* KFeSe2 (space group C2/m, No. 12): r2SCAN net magnetic moment μ 0.00 Bohr magnetons per atom
* UFeSi2 (space group Pbcm): r2SCAN net magnetic moment μ 0.00 Bohr magnetons per atom
* YBr3 (space group P63/mmc): r2SCAN+rVV10 net magnetic moment μ 0.00 Bohr magnetons per atom
* full-Heusler Na2TlSb: HSE06 net magnetic moment μ 0.00 Bohr magnetons per atom
* Bi2B3O6(BO3) (space group C2, No. 5): r2SCAN+rVV10 net magnetic moment μ 0.00 Bohr magnetons per atom
* ScNiAl4 (space group Cmcm, No. 63): r2SCAN net magnetic moment μ 0.00 Bohr magnetons per atom
* Sb4Si3S12 (space group P23, No. 195): r2SCAN net magnetic moment μ 0.00 Bohr magnetons per atom
* ReMn5Os4 (space group Cmmm, No. 65): r2SCAN net magnetic moment μ 1.42 Bohr magnetons per atom
* HfZr2Si3O12 (space group I4_1/amd, No. 141): r2SCAN net magnetic moment μ 0.00 Bohr magnetons per atom
* ZnSnTe5 (space group I-4, No. 82): r2SCAN+rVV10 net magnetic moment μ 0.00 Bohr magnetons per atom
* Hf3O4F4 (space group Cmmm, No. 65): PBE0 net magnetic moment μ 0.00 Bohr magnetons per atom
* LiPO3 (space group P-1, No. 2): HSE06 net magnetic moment μ 0.00 Bohr magnetons per atom
* SrIr2B2 (space group I4/mmm, No. 139): PBE net magnetic moment μ 0.00 Bohr magnetons per atom
* BaScSnSe (space group Cmcm, No. 63): r2SCAN net magnetic moment μ 0.00 Bohr magnetons per atom
* K2Co2Sb2Cl (space group I4/mmm, No. 139): r2SCAN net magnetic moment μ 0.00 Bohr magnetons per atom
* Ga3IrSe3 (space group R3m, No. 160): r2SCAN+rVV10 net magnetic moment μ 0.00 Bohr magnetons per atom
* PbGd2Se4 (space group Fd-3m): r2SCAN net magnetic moment μ 0.00 Bohr magnetons per atom
* Hg9O2 (space group C2/m, No. 12): r2SCAN+rVV10 net magnetic moment μ 0.00 Bohr magnetons per atom
* CsHSe (space group R3m): r2SCAN+rVV10 net magnetic moment μ 0.00 Bohr magnetons per atom
* MnCoAs (space group P-62m, No. 189): r2SCAN+rVV10 (remark: the magnetic order is undecided) net magnetic moment μ 1.42 Bohr magnetons per atom
* PbBiO2I (space group C2/m, No. 12): HSE06 net magnetic moment μ 0.00 Bohr magnetons per atom
* YIrB (space group I4_1md, No. 109): r2SCAN net magnetic moment μ 0.00 Bohr magnetons per atom
* Tl3AuTeO5 (space group P-1, No. 2): r2SCAN+rVV10 net magnetic moment μ 0.00 Bohr magnetons per atom
* Ni2Fe2Tc2O9 (space group P-3c1): r2SCAN+U net magnetic moment μ 0.00 Bohr magnetons per atom